DFT results

r²SCAN predicts that MgHgZn2S4 [I-42m] has a minimum Zn–S interatomic distance of 2.35 angstrom, a minimum Mg–S interatomic distance of 2.44 angstrom and a minimum Hg–S interatomic distance of 2.55 angstrom.
r²SCAN predicts that FePt2Cu [Pmmm] has a minimum Pt–Cu interatomic distance of 2.64 angstrom and a minimum Fe–Pt interatomic distance of 2.65 angstrom.
r²SCAN gives VPd6Al [P4/mmm] a minimum Pd–Al interatomic distance of 2.73 angstrom, a Pd–Pd nearest-neighbor distance of 2.73 angstrom and a minimum V–Pd interatomic distance of 2.73 angstrom.
r2SCAN+rVV10 gives C10H9BrO5 [P-1] a minimum C–H interatomic distance of 1.08 angstrom, a minimum C–O interatomic distance of 1.21 angstrom, a C–C nearest-neighbor distance of 1.37 angstrom and a minimum C–Br interatomic distance of 1.89 angstrom.
r2SCAN+rVV10 predicts that HgCdGeSe4 [I-4] has a minimum Ge–Se interatomic distance of 2.37 angstrom, a minimum Cd–Se interatomic distance of 2.67 angstrom and a minimum Hg–Se interatomic distance of 2.67 angstrom.
r2SCAN+rVV10 gives CdI2-type zirconium(IV) selenide a minimum Zr–Se interatomic distance of 2.69 angstrom.
r²SCAN predicts that Au6In2Ga [P-3m1] has a minimum Au–Ga interatomic distance of 2.59 angstrom and a minimum Au–In interatomic distance of 2.84 angstrom.
r2SCAN+rVV10 predicts that Zr2BBr2 [R-3m] has a minimum Zr–B interatomic distance of 2.42 angstrom and a minimum Zr–Br interatomic distance of 2.80 angstrom.